Simulation summary

Task: estimate the a learned potential, quasi-harmonic to first order, on a structure that the potential relaxed and DFT didn't result for HfZr4C4 (I4/m).
Answer: MLIP-predicted c-axis CTE at room temperature 5.2 ppm/°C